Q: What does DFT-r2SCAN give for the Al interstitial (Alᵢ) in Gd₃Y₁₃O₂₄ (P1)?
A: The binding energy of an extra aluminum atom to the host lattice is -4.00 eV, the insertion voltage V_ins (one Al atom added) is -1.33 V, the relaxation volume of one Al interstitial is 16.5 Å³ and the net cell magnetic moment change ΔM for one added Al atom is 1 μ_B.